Computed values

compound; symmetry; theory; result
intermetallic Y3CrAl3Sn2; P-62m, no. 189; DFT-r2SCAN; conventional cell volume (9 atoms) 200.3 Å³
YAgCr2O8; I-4; DFT-r2SCAN; conventional cell volume (24 atoms) 288.0 Å³
PbZnSe2; Cm; r2SCAN+rVV10; conventional cell volume (8 atoms) 228.2 Å³
SnGe2SiO8; Cmmm, no. 65; DFT-PBEsol; "conventional cell volume 231.6 Å³; number of formula units Z 2"
lithium manganese nitride (LiMn4N4); I4/m, no. 87; DFT-r2SCAN; conventional cell volume (18 atoms) 187.7 Å³
barium magnesium gold silicide (BaMg2AuSi); I4mm, no. 107; DFT-r2SCAN; "conventional cell volume 244.9 Å³; number of atoms in the cell 10; volume per atom 24.49 Å³"
CdTl4P4S; R3m, no. 160; DFT (LDA); conventional cell volume (hexagonal axes, Z = 3) 782.9 Å³
magnesium metasilicate ilmenite; -; PBE+D3(BJ); conventional cell volume (hexagonal axes, Z = 6) 268.4 Å³
Zr4Pt4Si3Ge; Pm; DFT-r2SCAN; "conventional cell volume 198.7 Å³; number of formula units Z 1"
GaBAs2; P-4m2, no. 115; MACE-MPA-0 (machine-learned potential); "conventional cell volume 74.12 Å³; number of atoms in the cell 4; volume per atom 18.53 Å³"
intermetallic Ta3Mo; Fm-3m, no. 225; AM05+SOC; "conventional cell volume 269.8 Å³; number of atoms in the cell 16; volume per atom 16.86 Å³"
intermetallic GdAuIn; P-62m, no. 189; DFT-r2SCAN; conventional cell volume (9 atoms) 209.3 Å³
thallium calcium hafnium fluoride (TlCaHfF7); Cmcm, no. 63; DFT-r2SCAN; "conventional cell volume 649.2 Å³; number of atoms in the cell 40; volume per atom 16.23 Å³"
BaLaZn2Si2; C2/m; PET-OMat-S (machine-learned potential); "conventional cell volume (12 atoms) 298.2 Å³; volume per atom 24.85 Å³"
intermetallic ScZrIn; I4mm, no. 107; DFT-PBEsol; conventional cell volume (6 atoms) 132.7 Å³
CaOs4Sb12 skutterudite; -; DFT-r2SCAN; "conventional cell volume 822.9 Å³; number of formula units Z 2"
RhAl2; P-62m; PET-OMat-S (machine-learned potential); "conventional cell volume 131.2 Å³; number of formula units Z 3; volume per atom 14.58 Å³"
TlPbI3; Cmcm; LAK; "conventional cell volume 898.2 Å³; number of atoms in the cell 20; volume per atom 44.91 Å³"
copper germanium selenide; Cc, no. 9; DFT-PBEsol; "conventional cell volume 510.7 Å³; number of formula units Z 4"
Hf2GeSiO8; I-4, no. 82; DFT-PBE; "conventional cell volume 245.2 Å³; number of formula units Z 2; volume per atom 10.22 Å³"
Cd2Y6Ga3Si; I4mm; HSE12+SOC; conventional cell volume (Z = 2) 566.8 Å³
Li2BaMnV2O8; P-3, no. 147; r2SCAN+U; "conventional cell volume (Z = 1) 174.6 Å³; volume per atom 12.47 Å³"
Sr2MgTeO6; C2/m, no. 12; r2SCAN+D3(BJ)-ATM; conventional cell volume (20 atoms) 246.7 Å³
Zn4OTe3; P-43m, no. 215; AM05; "conventional cell volume 185.8 Å³; number of atoms in the cell 8"
Li2CrCl4; C2/m; DFT-PBEsol; "conventional cell volume 264.7 Å³; number of formula units Z 2"
ordered InTe0.5Se0.5; R3m, no. 160; PBE+D3(BJ); "conventional cell volume (hexagonal axes) 385.0 Å³; number of atoms in the cell 12"
Rb2Pu3O8(SeO3)2; P-1, no. 2; r2SCAN+U; conventional cell volume (21 atoms) 376.9 Å³
intermetallic Ho2IrCu; P2_1/m, no. 11; DFT-r2SCAN; "conventional cell volume 166.1 Å³; number of atoms in the cell 8"
gallium aluminum arsenide (GaAl5As6); P3m1, no. 156; DFT-PBEsol; "conventional cell volume (12 atoms) 274.7 Å³; volume per atom 22.89 Å³"
IrSbP; P2_1/c, no. 14; DFT-HSE06; conventional cell volume (12 atoms) 219.8 Å³
Sn2Pb2CGe3; Pmm2, no. 25; HISS; conventional cell volume (Z = 1) 206.5 Å³
manganese platinum chromium oxide (Mn16PtCr7O32); P-1, no. 2; DFT-HSE06; "conventional cell volume 610.4 Å³; number of formula units Z 1"